Calculated properties

Calculations on L12-ordered CoPt3 with hybrid DFT (HSE06) yield a lowest optical phonon at the zone centre (negative if imaginary) of 113.4 cm⁻¹.